Simulation summary

compound  symmetry  functional  remark  result
Sc3Fe4AlGe  #24  r²SCAN  -  net moment per formula unit 7.03 μB
V4HgC2  #164  r²SCAN  the magnetic order is undecided  net moment per formula unit 0.4 μB
SbVAs2I2  P-6m2  PBE+D3(BJ)  another spin order may be lower  total spin moment 0.96 μB per formula unit
LiGaVS4  #74  PBEsol  another spin order may be lower  magnetic moment 0.98 μB per formula unit
SnNiC2O6  #148  PBE+U  another spin order may be lower  total spin moment per formula unit 2.0 μB
CaV2O4  #227  MN15  another spin order may be lower  net magnetic moment 4.00 μB/formula unit
Zr2O(AsO4)2  #12  r²SCAN  -  total spin moment 0.00 μB/formula unit
CoNiRh4  #12  r²SCAN  -  magnetic moment 0.00 μB per formula unit